RuAu (P4/nmm) by DFT-r2SCAN → volume of the conventional unit cell 62.46 Å³, number of formula units Z 2
MnBe4Al (P-6m2) by DFT-r2SCAN → volume of the conventional unit cell 113.6 Å³, number of atoms in the cell 12, volume per atom 9.470 Å³
RbNaZnTe<sub>2</sub> (C2/c) by r2SCAN+rVV10 → volume of the conventional unit cell (Z = 4) 692.8 Å³
LaZrCu<sub>2</sub>Sb<sub>2</sub> (P-3m1) by DFT-r2SCAN → volume of the conventional unit cell 131.1 Å³, number of formula units Z 1, volume per atom 21.85 Å³
NaVSi<sub>2</sub>O<sub>6</sub> (C2/c) by HSEsol → volume of the conventional unit cell 418.4 Å³, number of atoms in the cell 40
TiHfIn (P4/nmm) by DFT-r2SCAN → volume of the conventional unit cell 128.0 Å³, number of atoms in the cell 6, volume per atom 21.34 Å³
zirconium dialuminide (ZrAl<sub>2</sub>) (Fd-3m) by DFT-r2SCAN → volume of the conventional unit cell (Z = 8) 421.7 Å³
CuPSe (Pnma) by MACE-MPA-0 (machine-learned potential) → volume of the conventional unit cell (12 atoms) 236.3 Å³
α-selenium dioxide by DFT-r2SCAN → volume of the conventional unit cell (Z = 8) 364.1 Å³
Tl3CuNb2Se12 (P21/c) by LAK → volume of the conventional unit cell (Z = 4) 2134 Å³
PdIn2 (I4/mcm) by DFT-r2SCAN → volume of the conventional unit cell 246.3 Å³, number of atoms in the cell 12, volume per atom 20.53 Å³
Co2Pd4Ni5 (C2/m) by MACE-MPA-0 (machine-learned potential) → volume of the conventional unit cell 279.5 Å³, number of formula units Z 2
TaMoSe (P4/nmm) by rev-vdW-DF2 → volume of the conventional unit cell 110.1 Å³, number of atoms in the cell 6
magnesium aluminate (MgAl<sub>2</sub>O<sub>4</sub>) (R3m) by SevenNet-0 (machine-learned potential) → volume of the conventional unit cell (hexagonal axes, Z = 6) 407.2 Å³
CdZn<sub>6</sub>Te<sub>7</sub> (R3m) by MACE-MPA-0 (machine-learned potential) → volume of the conventional unit cell (hexagonal axes) 1293 Å³, number of atoms in the cell 42, volume per atom 30.79 Å³
Ni6Zn2N (Fm-3m) by rev-vdW-DF2 → volume of the conventional unit cell (Z = 4) 385.1 Å³, volume per atom 10.70 Å³
LiMgAuSn (F-43m) by DFT-PBEsol → volume of the conventional unit cell 288.1 Å³, number of formula units Z 4
TiW<sub>2</sub>O<sub>6</sub>F<sub>3</sub> (P3m1) by DFT-PBEsol → volume of the conventional unit cell (Z = 1) 169.8 Å³, volume per atom 14.15 Å³
BaV<sub>2</sub>O<sub>5</sub>(OH) (Pm) by r2SCAN+U → volume of the conventional unit cell 134.7 Å³, number of atoms in the cell 10
ZrNi<sub>2</sub>P<sub>2</sub> (P-3m1) by DFT-r2SCAN → volume of the conventional unit cell (Z = 1) 71.50 Å³
Au<sub>3</sub>Cu (Pm-3m) by EAM (force field) → volume of the conventional unit cell 62.84 Å³, number of atoms in the cell 4
Y<sub>8</sub>BiSb<sub>3</sub>Te<sub>4</sub> (R-3m) by r2SCAN+rVV10 → volume of the conventional unit cell (hexagonal axes) 1415 Å³, number of atoms in the cell 48
PbGe<sub>51</sub> (R3) by r2SCANh → volume of the conventional unit cell (hexagonal axes, 156 atoms) 3569 Å³
BaS<sub>2</sub>O<sub>6</sub> (R3) by HSE06+D3(BJ) → volume of the conventional unit cell (hexagonal axes) 524.4 Å³, number of atoms in the cell 27
CsRbO<sub>2</sub> (Imm2) by DFT-PBEsol → volume of the conventional unit cell 189.1 Å³, number of atoms in the cell 8
HfGe<sub>2</sub>N<sub>4</sub> (Pbam) by DFT-r2SCAN → volume of the conventional unit cell (42 atoms) 510.7 Å³
crystalline borazine (BNH<sub>2</sub>) by HSE06+D3(BJ) → volume of the conventional unit cell (48 atoms) 453.6 Å³
NaAlB14 (Imma) by DFT-r2SCAN → volume of the conventional unit cell (64 atoms) 499.2 Å³, volume per atom 7.800 Å³
Ga<sub>2</sub>GeTe (I-42d) by PET-MAD-S 1.6 (machine-learned potential) → volume of the conventional unit cell (Z = 4) 422.5 Å³
K<sub>8</sub>I<sub>7</sub> (Fm-3m) by r2SCAN+rVV10 → volume of the conventional unit cell 2740 Å³, number of formula units Z 4
Ca<sub>3</sub>AsN (Pnma) by r2SCANh → volume of the conventional unit cell (20 atoms) 426.6 Å³, volume per atom 21.33 Å³
SrZn<sub>2</sub>PbTeSe<sub>3</sub> (Pm) by DFT (LDA) → volume of the conventional unit cell (Z = 1) 216.8 Å³